Computed values

ordered SnTe0.25S0.75 (Pm, no. 6) by r2SCAN + spin-orbit coupling (remark: The undoped crystal's own electrons and holes change the coefficient by 10 μV/K or more up to 10¹⁸ per cm³ at 600 K and up to 10¹⁹ at 900 K, and the second set's often at heavier doping and lower temperature too. Those values hang on the gap, and on giving electrons and holes the same relaxation time. r2SCAN usually makes a gap too narrow. HSE06 gives these bands a gap of 0.66 eV) → undoped conductivity over relaxation time (third, 300 K) 1.8e-05 ×10¹⁸ per Ω m s, undoped conductivity over relaxation time (third, 600 K) 0.012 ×10¹⁸ per Ω m s, undoped conductivity over relaxation time (third, 900 K) 0.14 ×10¹⁸ per Ω m s
chromium protactinium titanium oxide Cr2PaTiO8 (I-4m2, no. 119) by r2SCAN+U shifted to the HSE06 gap → refractive index at long wavelengths 2.40, electronic permittivity 5.78, refractive index at 589 nm 2.61, birefringence at long wavelengths 0.159, birefringence at 589 nm 0.196, onset of direct absorption at 1 per μm 2.60 eV
sodium uranium plutonium sulfide Na3U2PuS6 (C2/m, no. 12) by r2SCAN → energy above hull 0.0 meV/atom, cohesive energy 4.75 eV/atom, density 5.69 g/cm³, formation energy with spin-orbit coupling -1.800 eV/atom
TaLaN2O (Pmc2_1, no. 26) by r2SCAN+D3(BJ) → energy of formation -2.29 eV/atom